Cu2ZrSeS2 (No. 8)
functional: PBEsol
unit cell volume (Z = 4): 453.1 Å³